Calculated properties

[DFT (PBE)] gold [R-3m, rhombohedral]: volume of the conventional unit cell (hexagonal axes, 3 atoms) = 54.04 Å³